Computed values

Task: estimate the r²SCAN result for ferroelectric TaLiO₃.
Answer: unit-cell volume (hexagonal axes, Z = 6) 315.4 Å³ and volume per atom 10.51 Å³

Q: What does PET-OMAD-S (machine-learned potential) give for Ge₅Si₁₀C (space group P3m1)?
A: The unit cell volume is 313.1 Å³, the number of formula units Z is 1 and the volume per atom is 19.57 Å³.

Task: estimate the GGA-PBEsol result for Re₃N (space group P6̄m2).
Answer: unit-cell volume 48.51 Å³, number of atoms in the cell 4 and volume per atom 12.13 Å³

Task: estimate the GGA-PBEsol result for low cristobalite (SiO₂).
Answer: unit-cell volume (12 atoms) 179.3 Å³ and volume per atom 14.94 Å³

Q: What does SevenNet-0 (machine-learned potential) give for InGaO₃ (space group Cmcm)?
A: The conventional cell volume (Z = 4) is 214.3 Å³.

Task: estimate the PET-OMat-S (machine-learned potential) result for Cu₃Pt₂Sc₃ (space group P6̄2m).
Answer: conventional cell volume 139.1 Å³ and number of atoms in the cell 8

Task: estimate the AM05 result for W₃Ti₂V (space group P4/mmm).
Answer: unit cell volume 90.05 Å³ and number of atoms in the cell 6

Task: estimate the r²SCANh result for SrO3 (space group Aea2).
Answer: unit cell volume (16 atoms) 226.6 Å³ and volume per atom 14.16 Å³

Q: What does r²SCAN give for ZrTiGe4 (space group F222)?
A: The volume of the conventional unit cell is 408.2 Å³, the number of atoms in the cell is 24 and the volume per atom is 17.01 Å³.

Q: What does GGA-PBEsol give for MgPt4Ag (space group F-43m)?
A: The unit cell volume (24 atoms) is 404.2 Å³.

Task: estimate the r²SCAN result for AlRu₄Si₃ (space group Im3̄m).
Answer: unit-cell volume (16 atoms) 199.2 Å³ and volume per atom 12.45 Å³

Q: What does GGA-PBEsol give for B2 GaRu (space group Pm3̄m)?
A: The cell volume V is 26.75 Å³, the number of atoms in the cell is 2 and the volume per atom is 13.38 Å³.

Q: What does r²SCAN give for MnZr₃N (space group Pm3̄m)?
A: The unit cell volume (Z = 1) is 89.25 Å³.

Q: What does PBE0 give for RuYKH₆ (space group F4̄3m)?
A: The volume of the conventional unit cell (Z = 4) is 384.0 Å³.

Q: What does PET-MAD-S 1.6 (machine-learned potential) give for CuHf₂As₄ (space group P4̄m2)?
A: The cell volume V (7 atoms) is 128.1 Å³.

Q: What does GGA-PBEsol give for Pd2CuIn (space group I4/mmm)?
A: The cell volume V is 119.5 Å³ and the number of formula units Z is 2.